Computed values

Formula; Space group; System; Method; Remark; Result
rhombohedral NiV3Ti2; R-3m, no. 166; -; r²SCAN; -; "volume-normalised absorption cross-section of a small spherical particle in water over 400–700 nm 13 μm²/μm³; volume-normalised absorption cross-section of a small spherical particle in water over 700–1350 nm 3.4 μm²/μm³"
tetragonal Zn3AgPd4La2; P-4m2, no. 115; -; r²SCAN; -; worst-axis resistivity scaling figure of merit ρ0 × λ 17.1 ×10⁻¹⁶ Ω m²
triclinic C2H14F2Fe2N2O10S2; P-1, no. 2; -; HSE06; -; calculated VBM–CBM gap 4.39 eV
Rh3PdAl4; P4/mmm; -; r²SCAN; -; "elastic constant C11 326 GPa; elastic constant C12 128 GPa; elastic constant C13 164 GPa; elastic constant C33 253 GPa; elastic constant C44 114 GPa; elastic constant C66 105 GPa"
orthorhombic Al5PtPdCa; Imm2, no. 44; -; r²SCAN; -; DOS at the Fermi level (SOC included) 0.29 per eV per atom
monoclinic La4BBrCl4(010) slab; C2/m, no. 12; slab thickness = 8.2 Å; PBEsol; -; γ_surf 0.65 J/m2
tetragonal SrGa4 (101) on an orthorhombic K2PtS2 (011) substrate; -; -; r²SCAN+rVV10; this method failed a lab check: work of separation; work of separation W_sep 0.88 J/m2
carborundum; -; Mn hopping between interstitial positions, 3C, charge state +2, unpaired electrons: 5; RPA+ on HSE06's orbitals; this method missed its lab check; migration energy for three-dimensional diffusion 2.59 eV
monoclinic bismuth diselenide; C2/m, no. 12; -; r²SCAN shifted to the HSE06 gap+SOC; -; "long-wavelength index of refraction 3.90; electronic contribution to the dielectric constant 15.2; index of refraction at 589 nm 4.44; static electronic birefringence 0.721; refractive-index anisotropy at 589 nm 0.555; energy at which direct absorption first reaches 1 per micrometre 0.65 eV"
cubic cesium hexafluorostannate(IV); Fm-3m, no. 225; -; r²SCAN; -; electron effective mass 0.67 m_0
LaIrCuZn; R3m; -; r²SCAN; -; "elastic constant C11 148 GPa; elastic constant C12 71.5 GPa; elastic constant C13 65.4 GPa; elastic constant C33 125 GPa; elastic constant C44 22.9 GPa; elastic constant C14 -1.6 GPa"
tetragonal Sc2S2Te; I4/mmm, no. 139; -; PBEsol; -; calculated direct band gap 0.583 eV
tetragonal BiAu3Se4; I-42m, no. 121; -; r²SCAN; -; "crystallographic density Dx 8.372 g cm⁻³; average nearest-neighbor distance 2.593 Å; length of lattice vector a 6.075 Å; cell length c 11.99 Å; ⟨dNN⟩ (Au site, 4-fold coordination) 2.567 Å"
monoclinic InSc2N3; C2/m, no. 12; -; PBEsol; -; "lowest zone-centre optic mode frequency (negative when imaginary) 126.5 cm-1; average κL at 300 K 10.18 W/(m K); direction-averaged lattice contribution to the thermal conductivity at 300 K with every element isotopically pure 10.18 W/(m K)"
PdPt5; C2/m; (13-1) surface; r²SCAN; -; work function φ 5.62 eV
LiTlTcBr6; P-31c; -; r²SCAN+rVV10; -; "electron eff. mass (ab plane) 4.8 m_0; effective electron mass in the c direction 6.7 m_0"
monoclinic ErTbK2Te4; P2/m, no. 10; -; r²SCAN+rVV10 shifted to the HSE06 gap; -; "long-wavelength index of refraction 2.50; electronic contribution to the dielectric constant 6.25; index of refraction at 589 nm 2.80; static electronic birefringence 0.174; refractive-index anisotropy at 589 nm 0.315; energy at which direct absorption first reaches 1 per micrometre 2.88 eV"
triclinic zirconium titanate; P1, no. 1; -; r²SCAN; signs depend on the cell's orientation; "r22^el -0.26 pm/V; r23^el -0.23 pm/V; r33^el 0.62 pm/V; r43^el -0.23 pm/V; r53^el -0.08 pm/V; r32^el -0.22 pm/V"
tetragonal AuHf2ScN; P4/mmm, no. 123; -; r²SCAN; -; DOS at the Fermi level 0.32 per eV per atom
orthorhombic scandium(III) molybdate; -; -; r²SCAN; -; "Fröhlich α (electrons) 3.80; polaron binding energy for electrons 287 meV; dimensionless Fröhlich hole–phonon coupling constant 7.13; effective LO phonon energy ħω_LO 72 meV"
NdPt3B; P4mm; holes; HSE06; -; "highest power factor normalised by the relaxation time at 300 K 0.29 ×10¹⁰ W/(m K² s); highest power factor normalised by the relaxation time at 600 K 0.77 ×10¹⁰ W/(m K² s); highest power factor normalised by the relaxation time at 900 K 1.6 ×10¹⁰ W/(m K² s)"
MgHg5Se4Te2; P3m1; on the lattice of MgCd5Se4Te2; PET-OMat-S (machine-learned potential); without LO-TO splitting; highest optical phonon frequency at Γ 243 cm-1
triclinic C8H10BLiO10; P-1, no. 2; -; r²SCAN+rVV10; -; "elastic constant C44 4.4 GPa; elastic constant C55 3.4 GPa; elastic constant C66 8.7 GPa; elastic constant C14 0.2 GPa; elastic constant C15 1.6 GPa; elastic constant C16 -3.6 GPa"
Sr5Pd3; I4/mcm; -; r²SCAN; -; number of interstitial electrons per formula unit 0.07
half-Heusler PtMnSb; -; -; r²SCAN; -; "shear modulus μ 36 GPa; elastic modulus 98 GPa"
hexagonal CmHAt2; P63/mmc, no. 194; -; r²SCAN+rVV10 shifted to the HSE06 gap; -; "long-wavelength index of refraction 2.44; electronic contribution to the dielectric constant 5.95; index of refraction at 589 nm 2.57; static electronic birefringence 0.010; refractive-index anisotropy at 589 nm 0.001; Abbe value 15"
monoclinic ZrSe2S; P21/m, no. 11; 300 K; r²SCAN+rVV10; -; "cutoff frequency for 50% of the phonon heat transport 60 cm-1; cutoff frequency for 90% of the phonon heat transport 116 cm-1"
tetragonal lead(II) titanate; P4mm, no. 99; 600 K; r²SCAN; -; "lattice thermal conductivity (kL) 3.0 W/(m K); κL (isotopically pure) 3.0 W/(m K); κL at 100 nm grain size 2.5 W/(m K); phonon thermal diffusivity 1.0 mm²/s; volumetric heat capacity at constant volume 2.94 MJ/(m³ K); heat-capacity-weighted anharmonic linewidth (% of frequency) 7.9"
InAl2N3; Cmc21; neutral In vacancy, In-rich; r²SCAN; -; defect formation energy 6.11 eV
orthorhombic ditantalum pentoxide; Cmmm, no. 65; -; PBEsol; -; lowest zone-centre optic mode frequency (negative when imaginary) 10.25 cm-1
RbTl2V3F12; R-3m; -; r²SCAN+U; -; "electron DOS mass mde 5.1 m_0; effective DOS Nc (T = 300 K) 2.9e+20 cm^-3; E(next same-spin CB) − E(lowest CB) 0.14 eV; spin splitting between the conduction band edges 1.32 eV; effective hole mass 6.2 m_0; DOS effective mass m*_DOS (holes) 5.0 m_0"
Ga in place of Ge or Si at the interface of Si0.5Ge0.5 on Si(111); -; 1.95×10¹⁴ per cm²; HSE06; the alloy is an ordered stand-in; "energy change on moving the impurity from the main interface site to a substitutional site in the silicon interior 0.31 eV; energy at the Si site in the second atomic layer of Si0.5Ge0.5 relative to the main interface site 0.00 eV; substitutional impurity energy on the silicon site in the bulk region of Si0.5Ge0.5, referenced to the principal interface site -0.03 eV"